DFT results

1. CuHg2AlS4 (I-4, No. 82), Cu_Al defect: r2SCAN with HSE06 band edges N_unpaired (q = 0) 2, N_unpaired (q = -1) 1, N_unpaired (q = -2) 0.00
2. Y4As2TeSe (P2/m): r2SCAN+rVV10 real dielectric function ε_1(633 nm) 4.3, imaginary part of the dielectric constant at a wavelength of 633 nm 1.9
3. YAlTeO6 (P312, No. 149): DFT-HSE06 calculated band-gap energy 5.50 eV
4. YSc3 (Imm2): DFT-r2SCAN imaginary part of the interband dielectric function at 0.5 eV 28, imaginary part of the interband dielectric function at 0.75 eV 29, imaginary part of the interband dielectric function at 1 eV 26, imaginary part of the interband dielectric function at 1.25 eV 25, imaginary part of the interband dielectric function at 1.5 eV 21, imaginary part of the interband dielectric function at 2 eV 20